r2SCAN+rVV10 predicts that KMnPu2Se4 [Cmcm] has a magnetisation of 0.32 T and a spin polarisation at Fermi level of 100 %. r2SCAN+rVV10 gives La4IrTe2S [P2/m] a formation energy of -1.72 eV per atom. r2SCAN and r2SCAN+rVV10 predicts that BaAg2SiSe3S [Cm] (remark: has imaginary modes) has an electronic permittivity of 6.41, a refractive index of 2.53, a birefringence of 0.232, a reflectance below the gap of 0.188, an electronic polarisability of 30.6 Å³ per formula unit and a highest polar longitudinal frequency of 521 cm-1. HSE06+SOC predicts that the Zn0.9375Mg0.0625S0.25Se0.625Te0.125/Hg0.25Zn0.75S heterojunction, strained to ZnSe (001) has an electron barrier from the first layer into the second of -0.457 eV, a hole barrier from the first layer into the second of 0.403 eV, a calculated first layer's gap of 2.206 eV and a calculated second layer's gap of 2.152 eV. r2SCAN+rVV10 gives GaZrBr7 [Pc] an electron mass (along b) of 2.2 m_e, an electron mass (at 26° from [101]) of 9.2 m_e and an electron mass (at 17° from [10−1]) of 26 m_e. r2SCAN predicts that the (101) surface of SrGa2As2 [P2/m] (ending in Sr over Ga, from the bulk band edges) has a surface ionization energy of 2.89 eV. r2SCAN+rVV10 predicts that Si20.9Ge8.6Na7.8O62.8 glass (remark: a learned potential made the glass) has a density of 2.709 g/cm³, a Young's modulus of 52.647 GPa, a mean coordination of the cations of 4.257, a mean bond length of 1.853 Å and a formation energy of -2.558 eV/atom. r2SCAN gives MgZr4Zn [P4/mmm] a volume of 21.9 Å³ per atom. SevenNet-l3i5 (machine-learned potential) gives Y6ScGaN8 [P2/m] (remark: without LO-TO splitting) a highest zone-center phonon of 579 cm⁻¹. r2SCAN+SOC gives CaCoSi2 [R-3m] an orbital moments (spins along c, Co) of 0.015 μB. r2SCAN gives VCo2Zn [P4/mmm] (+1.5% shear strain between [110] and [001]) a lowest optical phonon at the zone centre (negative if imaginary) of 180.1 cm⁻¹. r2SCAN predicts that the (112) Fe3Ni12Zn surface [P4/mmm] has a surface energy of 2.43 J/m². r2SCAN+rVV10 predicts that amorphous Si33Ge32S35 (remark: a learned potential made the glass) has a mean Born charge (Ge) of 0.53 e, a mean Born charge (S) of -1.79 e and a mean Born charge (Si) of 1.38 e. HSE06 gives SrRu2Si2 [I4/mmm] (remark: without LO-TO splitting) a highest zone-center phonon of 408 cm⁻¹. LAK predicts that defect chalcopyrite HgGa2S4 [I-4] (remark: doubtful: it includes the strain energy of another functional's geometry) has a formation energy of -0.69 eV per atom. r2SCAN+rVV10 gives Ge2Se [Cmcm] (under an applied pressure of 2 GPa) a lattice constant a of 4.018 Å, a lattice constant b of 18.74 Å, a lattice constant c of 3.738 Å, a density of 5.292 g/cm³, a mean distance to the nearest neighbour of 2.390 Å and a mean distance from the Ge site to its 4 nearest neighbours of 2.411 Å. r2SCAN predicts that InAl2N3 [Cc] has a hole mass (at 5° from [101]) of 0.75 m_e, a hole mass (at 5° from [10−1]) of 2.8 m_e and a hole mass (along b) of 11 m_e. HSE06+SOC predicts that electrons in BaYF5 [C2/c] has a Seebeck coefficient at 600 K (doping 1e+18 per cm³) of -685 μV/K, a Seebeck coefficient at 600 K (doping 1e+19 per cm³) of -488 μV/K, a Seebeck coefficient at 600 K (doping 1e+20 per cm³) of -303 μV/K and a Seebeck coefficient at 600 K (doping 1e+21 per cm³) of -150 μV/K. r2SCAN with HSE06 band edges predicts that a manganese interstitial defect (Mn_i) in monoclinic HfO2 [P21/c] (optimal growth conditions for forming the defect) (remark: further charges may be stable) has a formation energy with Fermi level at valence band top (charge +4) of -6.91 eV, a formation energy with Fermi level at valence band top (charge +3) of -6.43 eV, a formation energy with Fermi level at valence band top (charge +2) of -4.28 eV, a formation energy with Fermi level at valence band top (charge +1) of -0.36 eV, a formation energy with Fermi level at valence band top (charge 0) of 4.35 eV and a formation energy with Fermi level at valence band top (charge -1) of 8.97 eV. r2SCAN predicts that Bi2WO6 [Pca21] (remark: signs depend on the cell's orientation) has a second-harmonic coefficient (d33) of 8.28 pm/V, a second-harmonic coefficient (d31) of 6.19 pm/V and a second-harmonic coefficient (d32) of 4.27 pm/V. r2SCAN predicts that RaSc2O4 [Pnma] has a magnetic moment of 0.00 μB per atom. r2SCAN+SOC gives electron carriers in CuHg2BS4 [I-4] (remark: The undoped crystal's own electrons and holes change the coefficient by 10 μV/K or more up to 10¹⁸ per cm³ at 600 K and up to 10¹⁹ at 900 K, and the second set's often at heavier doping and lower temperature too. Those values hang on the gap, and on giving electrons and holes the same relaxation time. r2SCAN usually makes a gap too narrow. HSE06 gives these bands a gap of 1.27 eV) a highest power factor over relaxation time (with a coefficient of at least 100 microvolt per K, 300 K) of 1.3 ×10¹⁰ W/(m K² s) and a highest power factor over relaxation time (with a coefficient of at least 100 microvolt per K, 600 K) of 4.4 ×10¹⁰ W/(m K² s). r2SCAN gives TiNiRuIr [Pmmm] a quadrupole coupling size (Ni) of 4.35 MHz, a highest NQR line (Ni) of 2.29 MHz, a field gradient Vzz (Ru) of 3.74 ×10²¹ V/m², a quadrupole coupling size (Ru) of 41.6 MHz and a highest NQR line (Ru) of 11.4 MHz. r2SCAN+rVV10 gives 1T-CrTe2 a plasma frequency of 4.31 eV, a rms Fermi velocity of 6.55 ×10⁵ m/s, a resistivity times mean free path of 17.9 ×10⁻¹⁶ Ω m², a lowest plasma frequency of 3.39 eV, a highest plasma frequency of 4.70 eV and a resistivity times mean free path along best axis of 15.0 ×10⁻¹⁶ Ω m².